Calculated properties

Formula & Symmetry & Case & Theory & Calculated minimum direct energy gap [eV] \\
\hline
HfZr₂S₃Se₃ & P3m1, trigonal & in the TiZr₂S₃Se₃ lattice & LAK & 1.661 \\
RbScS2 & P63/mmc & - & DD-RSH-CAM+SOC & 4.407 \\
Ca2SnSe2S & Imm2 & +2.25% biaxial strain in the (001) plane, other dimensions held & TPSSh & 1.948 \\
In₃AlGaP₂As₃ & Pm, monoclinic & -1.6% [001] uniaxial strain & r2SCAN & 0.746 \\